First-principles data

Calculations on CaAg2In (Fm-3m) with PET-MAD-S 1.6 (machine-learned potential) yield a unit cell volume (Z = 4) of 343.9 Å³. Calculations on MnBi (P63/mmc) with SevenNet-l3i5 (machine-learned potential) yield a unit cell volume of 93.23 Å³ and a number of atoms in the cell of 4. Calculations on Pb2TiTaO6 (P4/mmm) with GGA-PBEsol yield a unit cell volume (10 atoms) of 126.7 Å³. Calculations on SnGe2Br6 (C2/m) with r²SCAN+rVV10 yield a unit cell volume of 555.2 Å³ and a number of atoms in the cell of 18. Calculations on BaCaPt2O6 (Amm2) with r²SCAN yield a unit cell volume of 252.1 Å³ and a number of formula units Z of 2. Calculations on AlSb2S4Cl (C2/m) with r²SCAN+rVV10 yield a unit cell volume of 727.4 Å³ and a number of formula units Z of 4. With r²SCAN, we obtain for Cs3TlF6 (I4/mmm) a unit cell volume of 488.6 Å³ and a number of atoms in the cell of 20. Calculations on Sn2TiO4 (P-3m1) with HSE yield a unit cell volume (Z = 2) of 237.5 Å³. With HSE, we obtain for Cr12SnSi3 (Fm-3) a unit cell volume of 740.5 Å³ and a number of formula units Z of 4. With GGA-PBEsol, we obtain for CoRh2NiAl4 (I4mm) a unit cell volume of 198.9 Å³ and a number of formula units Z of 2. Calculations on LiCd (P63/mmc) with r²SCAN yield a unit cell volume (Z = 4) of 155.0 Å³. Calculations on Mn3CrGeO7 (P63) with PBE+U yield a unit cell volume (24 atoms) of 286.8 Å³ and a volume per atom of 11.95 Å³.